Simulation summary

LaMnFeSi2 (I-4m2) | PET-OMat-S (machine-learned potential) | cell volume: 167.8 Å³ | number of atoms in the cell: 10
Ti3S5 (No. 15) | MACE-MPA-0 (machine-learned potential) | cell volume (Z = 4): 581.9 Å³ | volume per atom: 18.18 Å³
Sr4RhAg3 (No. 166) | r2SCAN-L | cell volume (hexagonal axes, 24 atoms): 678.8 Å³
Gd2BiO2 (No. 139) | DFT-r2SCAN | cell volume (Z = 2): 208.3 Å³
double perovskite Ba2LuSbO6 | r2SCAN0 | cell volume: 576.0 Å³ | number of atoms in the cell: 40
TaNbC2 (No. 166) | optB88-vdW | cell volume (hexagonal axes): 136.6 Å³ | number of formula units Z: 3 | volume per atom: 11.38 Å³
InAlZnO4 (R3m) | LDA+U | cell volume (hexagonal axes): 228.6 Å³ | number of formula units Z: 3
Rb2BeTiO4 (No. 20) | DFT-r2SCAN | cell volume: 488.3 Å³ | number of formula units Z: 4
MnCu3 (No. 123) | PET-OMat-S (machine-learned potential) (remark: not the ground state) | cell volume (Z = 1): 49.34 Å³ | volume per atom: 12.33 Å³
Mg3Y3PtSi2 (No. 189) | DFT-PBEsol | cell volume: 187.3 Å³ | number of formula units Z: 1
Pd4In (No. 74) | r2SCAN+rVV10 | cell volume: 315.0 Å³ | number of atoms in the cell: 20 | volume per atom: 15.75 Å³
Na2Zn9Al8 (No. 166) | DFT-r2SCAN | cell volume (hexagonal axes): 960.5 Å³ | number of formula units Z: 3 | volume per atom: 16.85 Å³
LaZnSi (I-4m2) | DFT-PBEsol | cell volume (12 atoms): 258.6 Å³
rocksalt LuS (No. 225) | PBE+D3 | cell volume: 151.9 Å³ | number of atoms in the cell: 8 | volume per atom: 18.99 Å³
thortveitite-type In2Ge2O7 (C2/m) | HISS | cell volume: 280.2 Å³ | number of atoms in the cell: 22
MgLaCd (No. 63) | TM | cell volume: 307.6 Å³ | number of atoms in the cell: 12 | volume per atom: 25.63 Å³
Ag2CuAsS4 (No. 121) | DFT-HSE06 | cell volume (Z = 2): 341.9 Å³
PbAl2ZrO6 (No. 123) | DFT-PBE | cell volume (10 atoms): 104.6 Å³
InGa2Sb2P (No. 36) | DFT-PBEsol | cell volume (Z = 4): 652.2 Å³
Zr3Ni2Zn3 (No. 189) | DFT-r2SCAN | cell volume (Z = 1): 133.6 Å³ | volume per atom: 16.70 Å³
HfTa6P4 (No. 187) | DFT-r2SCAN | cell volume: 177.3 Å³ | number of formula units Z: 1
BiFe2PaO8 (No. 119) | r2SCAN+U | cell volume: 317.0 Å³ | number of atoms in the cell: 24 | volume per atom: 13.21 Å³
Ba6Hf3O10(O2)2 (No. 15) | r2SCAN+rVV10 | cell volume (92 atoms): 1427 Å³
La5Bi3 (No. 193) | revPBE | cell volume (Z = 2): 572.7 Å³
Ni3Sn (Fm-3m) | PET-OMat-S (machine-learned potential) | cell volume (Z = 4): 207.7 Å³
Ba2TiSnO6 (P4/mmm) | DFT (LDA) | cell volume: 130.0 Å³ | number of atoms in the cell: 10
CaLa2PtAl3Ge2 (No. 38) | DFT-HSE06 | cell volume (18 atoms): 392.3 Å³
PdGaO2 (No. 194) | optPBE-vdW | cell volume (Z = 2): 94.51 Å³ | volume per atom: 11.81 Å³
BaSrZrSnO6 (No. 216) | PBE0 | cell volume (Z = 4): 561.2 Å³ | volume per atom: 14.03 Å³
InAl6PAs6 (No. 44) | PET-MAD-S 1.6 (machine-learned potential) | cell volume: 651.9 Å³ | number of formula units Z: 2
CuAl2-type CuIn2 (I4/mcm) | TM | cell volume: 226.2 Å³ | number of formula units Z: 4 | volume per atom: 18.85 Å³
CuHg2AlTe4 (No. 82) | DFT-HSE06 | cell volume: 498.1 Å³ | number of atoms in the cell: 16